{"formula": "SrCuMnF6", "sg": "P-31c", "xc": "PBE+U", "cell volume V [Å³]": 274.1, "number of formula units Z": 2}
{"formula": "Na2P3", "sg": "C2/m", "xc": "r2SCAN+rVV10", "volume of the unit cell (Z = 4) [Å³]": 433.6}
{"formula": "brucite-type Cd(OH)2", "xc": "r2SCAN+D4", "cell volume V [Å³]": 48.95, "number of formula units Z": 1}
{"formula": "Rh3BSb", "sg": "P-1", "xc": "r2SCAN", "volume of the unit cell [Å³]": 140.1, "number of atoms in the cell": 10}
{"formula": "RuGe", "sg": "Pm-3m", "xc": "r2SCAN+SOC", "unit cell volume (2 atoms) [Å³]": 27.24}
{"formula": "Li8ZrO6", "sg": "R-3", "xc": "SevenNet-0 (machine-learned potential)", "cell volume (hexagonal axes) [Å³]": 415.5, "number of formula units Z": 3}
{"formula": "Be2YN2Cl", "sg": "P-6m2", "xc": "PBE", "unit-cell volume [Å³]": 71.36, "number of atoms in the cell": 6}
{"formula": "Li3CrO4", "sg": "I-42m", "xc": "r2SCAN+U", "volume of the conventional unit cell [Å³]": 166.1, "number of atoms in the cell": 16}